- cubic ZnTe [#216], As hopping between interstitial positions, zinc-blende, q=+1: HSE06 migration barrier in all three dimensions 0.77 eV
- trigonal SrAl$_{2}$SiSn [#156]: PBEsol incompressibility 52 GPa
- Ni$_{4}$B$_{3}$/Si(001) Schottky contact: r²SCAN with HSE06 band edges (remark: this method failed its lab check) n-SBH 0.58 eV, p-SBH 0.54 eV
- orthorhombic HfVMn [#38]: r2SCAN V–V nearest-neighbor distance 2.50 Å, Mn–Mn nearest-neighbor distance 2.51 Å, first-neighbor distance r(V–Mn) 2.51 Å, first-neighbor distance r(Hf–Mn) 2.93 Å, first-neighbor distance r(Hf–V) 2.96 Å
- tetragonal BaPdZnGe$_{2}$ [#119]: r2SCAN interband ε$_{2}$ at 3 eV 11, interband ε$_{2}$ at 5 eV 7.4
- Ga0.489Al0.511Sb [F-43m], random alloy: r²SCAN+rVV10 formation energy from the elements -0.22 eV/atom
- monoclinic Ba$_{2}$Ag$_{2}$Ga [#12]: r2SCAN principal EFG component V$_{zz}$ at the Ga site 2.93 ×10²¹ V/m², EFG asymmetry parameter η at the Ga site 0.91, size of the Ga NMR quadrupolar coupling C$_{Q}$ 12.1 MHz, Ga NQR frequency ν$_{NQR}$ (highest line) 6.86 MHz
- tetragonal Ho$_{11}$In$_{6}$Ge$_{4}$ [#139]: r2SCAN DOS at the Fermi level 0.39 per eV per atom
- tetragonal Sr$_{3}$Mn$_{2}$O$_{7}$ [#139]: r²SCAN+U shifted to the HSE06 gap computed excess of the optical onset over the energy gap 0.25 eV, energy at which direct absorption first reaches 10 per micrometre 2.69 eV, α$_{direct}$ at λ = 589 nm 0.00 per μm, limiting efficiency of a 0.5-micrometre-thick solar cell based on the direct absorption spectrum 12.1 %
- orthorhombic LiCa$_{2}$TcN$_{4}$ [#31]: r²SCAN shifted to the HSE06 gap n$_{∞}$ 2.35, ε$_{∞}$ 5.51, index of refraction n for 589 nm light 2.51, Δn (long-wavelength limit) 0.082, Δn(589 nm) 0.113, Abbe number 10
- orthorhombic BaLaCuSe$_{3}$ [#62]: r²SCAN+rVV10 hole eff. mass (c direction) 0.69 m₀, effective mass of holes in the a direction 1.5 m₀, hole effective mass along [010] 1.7 m₀
- hexagonal PdCuGe [#189], (30$\bar{3}$2) surface plane: r2SCAN surface energy σ 0.90 J m-2
- orthorhombic Sc$_{4}$Ga$_{3}$Si [#25]: r2SCAN mean Bader basin volume V$_{Bader}$ of Sc 12.5 Å^3, mean Bader basin volume V$_{Bader}$ of Ga 26.2 Å^3, mean Bader basin volume V$_{Bader}$ of Si 27.2 Å^3
- Tb5Au2Sb [I4/mcm]: r2SCAN DOS at the Fermi level 0.78 per eV per atom
- KPdHCl6 [P-1]: r²SCAN+rVV10 principal EFG component V$_{zz}$ at the K site 1.18 ×10²¹ V/m², EFG asymmetry parameter η at the K site 0.91, size of the K NMR quadrupolar coupling C$_{Q}$ 1.72 MHz, K NQR frequency ν$_{NQR}$ (highest line) 0.974 MHz, principal EFG component V$_{zz}$ at the H site 0.52 ×10²¹ V/m², EFG asymmetry parameter η at the H site 0.34
- double perovskite Sr$_{2}$LuNbO$_{6}$, electron carriers: HSE06 + spin-orbit coupling 900 K Seebeck coefficient when doped to 1e+18 carriers per cubic centimeter -766 uV/K, 900 K Seebeck coefficient when doped to 1e+19 carriers per cubic centimeter -568 uV/K, 900 K Seebeck coefficient when doped to 1e+20 carriers per cubic centimeter -372 uV/K, 900 K Seebeck coefficient when doped to 1e+21 carriers per cubic centimeter -186 uV/K